At the r²SCAN with independent particles and HSE06's gap, at 589 nm level, K2SnO3 (potassium stannate) (Pnma) (gap: HSE06, wavelength: 589, thickness: 500) shows an index of refraction at λ = 589 nm (if hν is below the direct bandgap) of 1.75 and an optical birefringence at λ = 589 nm (provided ħω is below the direct bandgap) of 0.039.
According to r²SCAN with independent particles and HSE06's gap, at 589 nm, ilmenite-type sodium bismuthate (gap: HSE06, wavelength: 589, thickness: 500) has an index of refraction at λ = 589 nm (if hν is below the direct bandgap) of 2.12 and an optical birefringence at λ = 589 nm (provided ħω is below the direct bandgap) of 0.109.
At the r²SCAN+rVV10 with independent particles and HSE06's gap, at 589 nm level, Mg6Al6Ge4S19 (Pm) (gap: HSE06, wavelength: 589, thickness: 500) shows an index of refraction at λ = 589 nm (if hν is below the direct bandgap) of 2.47 and an optical birefringence at λ = 589 nm (provided ħω is below the direct bandgap) of 0.073.
At the r²SCAN with independent particles and HSE06's gap, at 589 nm level, Na3Li2Ge2S5 (P-1) (gap: HSE06, wavelength: 589, thickness: 500) shows an index of refraction at λ = 589 nm (if hν is below the direct bandgap) of 2.28 and an optical birefringence at λ = 589 nm (provided ħω is below the direct bandgap) of 0.109.
According to r²SCAN+rVV10 with independent particles and HSE06's gap, at 589 nm, rock-salt BaO (Fm-3m) (gap: HSE06, wavelength: 589, thickness: 500) has an index of refraction at λ = 589 nm (if hν is below the direct bandgap) of 1.97 and an optical birefringence at λ = 589 nm (provided ħω is below the direct bandgap) of 0.000.
At the r²SCAN+rVV10 with independent particles and HSE06's gap, at 589 nm level, NbI2Cl3 (P2_1) (gap: HSE06, wavelength: 589, thickness: 500) shows an index of refraction at λ = 589 nm (if hν is below the direct bandgap) of 2.57 and an optical birefringence at λ = 589 nm (provided ħω is below the direct bandgap) of 0.413.
At the r²SCAN+rVV10 with independent particles and HSE06's gap, at 589 nm level, vacancy-ordered double perovskite cesium hexabromoplatinate (Fm-3m) (gap: HSE06, wavelength: 589, thickness: 500) shows an index of refraction at λ = 589 nm (if hν is below the direct bandgap) of 2.24 and an optical birefringence at λ = 589 nm (provided ħω is below the direct bandgap) of 0.000.